Computed values

DFT (r2SCAN) predicts that Cs2CuMnSe2S2 (space group Fdd2) (remark: the magnetic order is undecided) has a total spin moment per formula unit of 2.0 μB.

r²SCAN+rVV10 predicts that CaLiSb2 (space group #129) has a total spin moment per formula unit of 0.00 μB.

hybrid DFT (HSE06) predicts that Al5Bi3O12 (space group #230) has a total spin moment per formula unit of 0.00 μB.

DFT (LDA) predicts that Fe3Pd5Pt2 (space group #123) (remark: doubtful; another spin order may be lower) has a total spin moment per formula unit of 3.15 μB.

BLYP predicts that VSnO2 (space group R-3m) (remark: other calculations of this phase find no net moment) has a total spin moment per formula unit of 1.85 μB.

DFT (r2SCAN) gives LaS6ScZr2 (space group #12) a total spin moment per formula unit of 0.00 μB.

DFT (r2SCAN) gives Co2Fe7Lu3 (space group #166) a total spin moment per formula unit of 18.39 μB.

DFT (r2SCAN) gives CoFe2MnNi2 (space group #123) (remark: another spin order may be lower) a total spin moment per formula unit of 11.71 μB.

DFT (r2SCAN) predicts that La6NiGe2S14 (space group P3) has a total spin moment per formula unit of 2.00 μB.

DFT (r2SCAN) gives F4MnNa (space group #14) a total spin moment per formula unit of 4.00 μB.

DFT (r2SCAN) predicts that Fe2TiAl (space group Fm-3m) has a total spin moment per formula unit of 0.98 μB.

DFT (r2SCAN) gives As2CCa3Ti (space group #187) a total spin moment per formula unit of 0.00 μB.

DFT (LDA) gives CuNi3Rh2 (space group #65) (remark: another spin order may be lower) a total spin moment per formula unit of 0.95 μB.

DFT (PBE) gives TaRe2B (space group Cmcm) a total spin moment per formula unit of 0.00 μB.

PBE0 predicts that NaV2O5 (space group Pmmn) (remark: in its own antiferromagnetic order) has a total spin moment per formula unit of 0.00 μB.

DFT (r2SCAN) gives CaCu2Li2S8Si2Sr (space group #1) a total spin moment per formula unit of 0.00 μB.